Calculated properties

crystal  symmetry  theory  remark  result  lab value
Cs2ZnF5  P4/mmm, tetragonal  DFT-LDA  -  average DOS within approximately ±0.4 eV of the Fermi level 0.528 states/eV per atom  -
GaSb  Pa-3, cubic  r²SCAN  metallic, and in good metals electrons carry most of the heat; the lattice part leaves out scattering by electrons, so may be too high  lowest optical phonon frequency at Γ (imaginary shown as negative) 50.33 cm-1; isotropic average of the lattice thermal conductivity tensor at 300 K 11.05 W/m·K; isotropic average of the lattice thermal conductivity tensor at 300 K in the absence of isotopic disorder 11.16 W/m·K  GaSb (zincblende, F-43m): thermal conductivity = 33 W/(m K) (298 K)